Calculated properties

SrTaO3 [Pnma], at 300 K; r²SCAN; median mean free path Λ of thermal energy carriers 5.6 nm; median v_g (heat carriers) 2.6 km/s; thermal-conductivity-weighted median phonon lifetime 2.7 ps
Ca3Ga2N4 [C2/c], at 600 K; r²SCAN; median mean free path Λ of thermal energy carriers 16 nm; median v_g (heat carriers) 4.0 km/s; thermal-conductivity-weighted median phonon lifetime 3.3 ps